With r²SCAN, we obtain for Co₂HfSi in Cmcm a Co-projected spin moment magnitude from a calculation with spin-orbit coupling of 1.24 μ_B.
With r2SCAN+rVV10, we obtain for PbCeAuTe₃ in P2₁/m a Ce-projected spin moment magnitude from a calculation with spin-orbit coupling of 1.04 μ_B.
Calculations on Ta2CoP in Amm2 with r²SCAN yield a Co-projected spin moment magnitude from a calculation with spin-orbit coupling of 0.37 μ_B.
With r2SCAN+U+rVV10, we obtain for ZnFeI₄ in I4̄ a Fe-projected spin moment magnitude from a calculation with spin-orbit coupling of 3.59 μ_B.
Calculations on Ta₃CrGa₂C₂ in P3m1 with r²SCAN yield a Cr-projected spin moment magnitude from a calculation with spin-orbit coupling of 2.04 μ_B.
With r²SCAN, we obtain for Bi₃CmRu₄O₁₄ in R3̄m a size of the spin moment μ_S per curium atom with spin-orbit interaction included of 6.07 μ_B and a total m_s (with SOC) of 6.45 μB per formula unit.
With r2SCAN+U, we obtain for SnVF₄ in Cmmm a V-projected spin moment magnitude from a calculation with spin-orbit coupling of 2.26 μ_B and a total m_s (with SOC) of 3.00 μB per formula unit.
With r²SCAN, we obtain for SrAgW₂O₈ in P1̄ an Ag-projected spin moment magnitude from a calculation with spin-orbit coupling of 0.38 μ_B.
With r²SCAN, we obtain for HfMn₆Ga₂Sn₄ in P6/mmm a Hf-projected spin moment magnitude from a calculation with spin-orbit coupling of 0.39 μ_B, a Mn-projected spin moment magnitude from a calculation with spin-orbit coupling of 3.58 μ_B and a total m_s (with SOC) of 20.23 μB per formula unit.
Calculations on UCoGa in P6̄2m with r²SCAN yield a U-projected spin moment magnitude from a calculation with spin-orbit coupling of 1.63 μ_B and a total m_s (with SOC) of 1.48 μB per formula unit.
With r2SCAN+rVV10, we obtain for Rb₂UPu₂Se₆ in C2/m a U-projected spin moment magnitude from a calculation with spin-orbit coupling of 1.92 μ_B, a Pu-projected spin moment magnitude from a calculation with spin-orbit coupling of 4.63 μ_B and a total m_s (with SOC) of 11.61 μB per formula unit.
With r2SCAN+rVV10, we obtain for K2BiPuS4 in P2/m a Pu-projected spin moment magnitude from a calculation with spin-orbit coupling of 4.54 μ_B.
Calculations on FeI₃Cl₄ in Imm2 with r2SCAN+U+rVV10 yield a Fe-projected spin moment magnitude from a calculation with spin-orbit coupling of 3.85 μ_B and a Cl-projected spin moment magnitude from a calculation with spin-orbit coupling of 0.13 μ_B.
Calculations on BaGdAuTe₃ in Cmcm with r2SCAN+rVV10 yield a Gd-projected spin moment magnitude from a calculation with spin-orbit coupling of 6.99 μ_B.
With r²SCAN, we obtain for WMoCr2 in P4/mmm a W-projected spin moment magnitude from a calculation with spin-orbit coupling of 0.20 μ_B, a Mo-projected spin moment magnitude from a calculation with spin-orbit coupling of 0.26 μ_B, a Cr-projected spin moment magnitude from a calculation with spin-orbit coupling of 0.42 μ_B and a total m_s (with SOC) of 0.27 μB per formula unit.
With r2SCAN+U, we obtain for TlCoScF₆ in C2/m a Co-projected spin moment magnitude from a calculation with spin-orbit coupling of 2.62 μ_B.